According to r2SCAN, orthorhombic Ca3 In1 Pt2 [Immm, no. 71] has a plasma energy ħω_p of 4.34 eV, an rms Fermi velocity ⟨v_F²⟩^(1/2) of 5.37 ×10⁵ m/s, a ρλ of 15.3 ×10⁻¹⁶ Ω m², a smallest intraband plasma frequency of 3.53 eV, a largest principal plasma frequency of 5.15 eV and an electrical resistivity times electron mean free path (ρ·λ) for transport along the best axis of 11.6 ×10⁻¹⁶ Ω m². According to r2SCAN+rVV10, orthorhombic Br1 F1 [Cmc2₁, no. 36] has a density of 3.74 g/cm³, an energy above the convex hull of competing phases of 171 meV atom⁻¹ and an E_coh of 1.65 eV atom⁻¹. According to r2SCAN, Sc6IrAl5 [Cmmm] has a plasma energy ħω_p of 1.94 eV, an rms Fermi velocity ⟨v_F²⟩^(1/2) of 2.88 ×10⁵ m/s, a ρλ of 39.4 ×10⁻¹⁶ Ω m², a smallest intraband plasma frequency of 1.82 eV, a largest principal plasma frequency of 2.02 eV and an electrical resistivity times electron mean free path (ρ·λ) for transport along the best axis of 37.1 ×10⁻¹⁶ Ω m². At the r2SCAN+U level, orthorhombic F6 La1 Np1 [Amm2, no. 38] shows an E_hull of 47 meV atom⁻¹ and a density of 7.49 g/cm³. According to r2SCAN+U+rVV10, triclinic F11 O1 V3 [P1, no. 1] has a density of 3.45 g/cm³. According to r2SCAN+U+rVV10, KNiRuBr6 [P312] has a hole effective mass in the ab plane of 8.0 m_0 and a hole effective mass along c of 13 m_0. At the r2SCAN level, rhombohedral Cr1 S3 V1 [R-3, no. 148] shows an atomic volume of 17.0 Å^3/atom. At the PBEsol level, triclinic Li4 S1 Te3 [P1, no. 1] shows a K_0 of 27 GPa.